Calculated properties

| crystal | space group | system | method | remark | result |
|---|---|---|---|---|---|
| Sr2NbN3 | C2/c | - | r²SCAN | - | Fröhlich electron-phonon coupling parameter for holes 2.87; polaron binding energy E_p (holes) 151 meV; polaron-renormalised hole mass 3.9 m_e; mean energy of the longitudinal polar phonons 50 meV |
| AgInTeSe | Pc | P1 order with 50% unlike pairs | optPBE-vdW | doubtful: it includes the strain energy of another functional's geometry | ΔH_f -0.30 eV/atom |
| K2GdIrO6 | Fm-3m | - | HSE | - | calculated band gap 0.15 eV |
| VCrIr6 | P4/mmm | - | mTASK | - | DOS within ~0.2 eV of E_F 0.658 states/eV per atom; spin polarization around the Fermi energy 31.40 %; maximum local spin moment 3.086 μB |